Calculated properties

LiAcMn2H8 (space group R-3); r2SCAN; energy above the ground-state hull 43 meV per atom; energy of cohesion 2.84 eV per atom; mass per unit volume 5.00 g/cm³; spin-orbit-corrected formation energy per atom -0.319 eV per atom
monoclinic BiXeF$_{7}$ (space group P2$_{1}$/c, no. 14); r2SCAN+rVV10; E$_{form}$ -1.56 eV per atom
orthorhombic PtLa$_{3}$ (space group Cmcm, no. 63); r2SCAN; ρλ product along the least favorable axis 19.6 ×10⁻¹⁶ Ω m²; transport spin polarization P$_{t}$ -7 %
monoclinic Ag$_{2}$Mg$_{3}$Ca$_{2}$ (space group C2/m, no. 12); r2SCAN; Bader partial charge averaged over Ca sites 1.32 e; Bader partial charge averaged over Mg sites 0.91 e; Bader partial charge averaged over Ag sites -2.69 e
hexagonal AlRuU (space group P$\bar{6}$2m, no. 189); r2SCAN; R at λ = 450 nm 54 %; R at λ = 550 nm 55 %; R at λ = 633 nm 56 %; R at λ = 650 nm 56 %
non-crystalline SiO$_{2}$-SrO-Al$_{2}$O$_{3}$ (molar ratio 71.7:21.4:7); r2SCAN with HSE06's shift (remark: a learned potential made the glass); theoretical Tauc optical gap 6.566 eV; n at 633 nm 1.551
SrAg$_{0.75}$Cu$_{0.25}$As (space group P6$_{3}$/mmc, no. 194), substitutionally disordered alloy; r2SCAN; mean atomic volume 24.3 A^3/atom
Sc₂CrAuC (space group P4/mmm); r2SCAN; bandgap calculated with spin–orbit coupling (SOC) 0.00 eV
triclinic Pr$_{5}$Si$_{2}$O$_{17}$Se$_{3}$F (space group P$\bar{1}$, no. 2), v$_{Pr}$ defect, Wyck. 2i, x/a = 0.35, y/b = 0.47, z/c = 0.26; r2SCAN with HSE06 band edges (remark: further charges may be stable); ZPL of the conduction-band-to-defect transition (initial charge state -2) 3.36 eV; relaxation energy E$_{rel}$ (electron capture, initial charge -2) 1.28 eV; mean energy of the phonons coupled to electron capture by a center of charge -2 65 meV; Huang–Rhys factor S (lower bound, electron capture, q = -2) 19.6; classical barrier for nonradiative electron capture in the -2 charge state 0.85 eV; emission peak energy for radiative electron capture in charge state -2 2.08 eV
tetragonal AlZn$_{3}$ (space group P4/mmm, no. 123), (1 1 0) surface, film 5.9 angstroms in thickness; PBEsol; theoretical band-gap energy 0.00 eV
rhombohedral GaNi$_{16}$Ca$_{2}$ (space group R3m, no. 160); r2SCAN+SOC; net spin magnetization 0.41 T
hexagonal W$_{4}$TaN$_{6}$ (space group P6$_{3}$/mcm, no. 193); r2SCAN; modulus of rigidity (G) 222 GPa; modulus of elasticity in tension 547 GPa
ilmenite-type TiZnO$_{3}$; G0W0 with spin-orbit coupling; theoretical band-gap energy 5.17 eV [observed: band gap = 3.1 eV]
trigonal MoV$_{2}$Se$_{2}$S$_{4}$ (space group P3m1, no. 156); r2SCAN+rVV10; average Bader volume per V atom 9.0 Å^3; average Bader volume per Mo atom 13.4 Å^3; average Bader volume per Se atom 24.3 Å^3; average Bader volume per S atom 23.3 Å^3
trigonal ZnCd$_{3}$S$_{3}$Te (space group P3m1, no. 156), (0001) biaxial strain, ε = -1.5%; BEEF-vdW; mean atomic volume 26.9 A^3/atom
monoclinic CrGeO$_{4}$H (space group Cc, no. 9); r2SCAN (remark: not an altermagnet); maximum spin polarization of the current over all directions 0.00 %; maximum altermagnetic splitting ΔE$_{max}$ 0.00 eV; average altermagnetic spin splitting 0.000 eV
tetragonal VGeBi (space group I4mm, no. 107); r2SCAN; mean atomic volume 19.5 A^3/atom
cubic FeLa$_{3}$O (space group Pm$\bar{3}$m, no. 221); PBEsol; density of electronic states g(E) within roughly 0.4 eV on either side of the Fermi level 1.319 states/eV per atom; spin polarization ratio near the Fermi energy -24.37 %; highest zone-center phonon frequency of the computed cell 384.7 cm-1; maximum local spin moment 3.065 μ_B
monoclinic WV (space group P2$_{1}$/m, no. 11); r2SCAN; unscreened free-electron (Drude) plasma energy 6.85 eV; minimum unscreened plasma energy over polarizations 6.38 eV; lowest plasmon frequency 10.72 eV; localised surface plasmon Q factor (−ε$_{1}$/ε$_{2}$) for 633 nm light 0.01; solar absorptance α$_{s}$ (opaque) 36 %; visible light transmission (VLT) through a 10 nm film 18 %
triclinic C$_{5}$H$_{8}$N$_{6}$O (space group P$\bar{1}$, no. 2); r2SCAN+rVV10; rate of change of the band gap with pressure -63.8 meV/GPa; theoretical volume deformation potential of the band gap a$_{V}$ 0.91 eV; theoretical volume deformation potential of the minimum direct band gap 0.30 eV; bulk modulus (K) 14.2 GPa
Cd3Zn3S2Se4 (space group P3m1); Stillinger-Weber (force field) (remark: without LO-TO splitting); ω$_{max}$(Γ) 419 cm-1
trigonal Sn$_{3}$Ga$_{3}$Au$_{4}$ (space group P3m1, no. 156); r2SCAN; orbital-resolved DOS at E$_{F}$ for Au 5d (eV⁻¹ per Au atom) 0.099; orbital-resolved DOS at E$_{F}$ for Ga 4s (eV⁻¹ per Ga atom) 0.13; orbital-resolved DOS at E$_{F}$ for Ga 4p (eV⁻¹ per Ga atom) 0.26; orbital-resolved DOS at E$_{F}$ for Sn 5s (eV⁻¹ per Sn atom) 0.094; orbital-resolved DOS at E$_{F}$ for Sn 5p (eV⁻¹ per Sn atom) 0.37
tetragonal Ag$_{3}$CoTi$_{4}$ (space group P4/mmm, no. 123); r2SCAN+rVV10; magnetic moment 0.53 Bohr magnetons per atom
rhombohedral YLi$_{2}$RbBr$_{6}$ (space group R3, no. 146); r2SCAN+rVV10; average electron effective mass 9.10 m_e